Computed values

LiCd2Zn2AlS6 (P1), point defect P_S by r2SCAN+rVV10, against HSE06's band edges => acceptor ionization energy 1.15 eV, ionisation energy of the defect's deepest level with respect to the closer band edge 1.15 eV, acceptor-related emission peak energy 1.80 eV, classical capture barrier 2.14 eV
InAl2As3 (Cc), point defect Mn_In by r2SCAN+rVV10, against HSE06's band edges => acceptor ionization energy 0.24 eV, ionisation energy of the defect's deepest level with respect to the closer band edge 0.24 eV
Sr2HfO4 (P42/ncm), Lu on Hf's site by r2SCAN, against HSE06's band edges => acceptor ionization energy 1.49 eV, ionisation energy of the defect's deepest level with respect to the closer band edge 1.49 eV
realgar (As4S4) (P21/c), point defect In_As by r2SCAN+rVV10, against HSE06's band edges => acceptor ionization energy 1.67 eV, ionisation energy of the defect's deepest level with respect to the closer band edge 0.59 eV, peak emission energy E_em of the defect 1.35 eV, classical capture barrier 1.42 eV
Ca3BiI3 (P21/m), point defect H_i by r2SCAN+rVV10, against HSE06's band edges => acceptor ionization energy 0.59 eV, ionisation energy of the defect's deepest level with respect to the closer band edge 0.59 eV
ordered Zr0.75Ti0.25O2 (I-42m), point defect Mg_Zr by r2SCAN, against HSE06's band edges => acceptor ionization energy 1.18 eV, ionisation energy of the defect's deepest level with respect to the closer band edge 1.18 eV, peak emission energy E_em of the defect 2.97 eV, classical capture barrier 1.77 eV
Ag2CdSnSe2S2 (C2), point defect N_S by r2SCAN+rVV10, against HSE06's band edges => acceptor ionization energy 0.66 eV, ionisation energy of the defect's deepest level with respect to the closer band edge 0.35 eV, peak emission energy E_em of the defect 0.46 eV, classical capture barrier 0.27 eV
MgCd3Te4 (Amm2), As on Te's site by r2SCAN+rVV10, against HSE06's band edges => acceptor ionization energy 0.38 eV, ionisation energy of the defect's deepest level with respect to the closer band edge 0.38 eV, peak emission energy E_em of the defect 1.27 eV, classical capture barrier 1.55 eV